SnSTe [P6<sub>3</sub>mc], uniaxial strain ∥ [1-100]: +1%
functional: rVV10
remark: without LO-TO splitting
highest optical phonon frequency at Γ: 247 cm-1